Calculated properties

Compound; Symmetry; Functional; Conventional cell volume (Z = 1) [Å³]
SbAlAs2; P3m1; DFT (r2SCAN); 106.8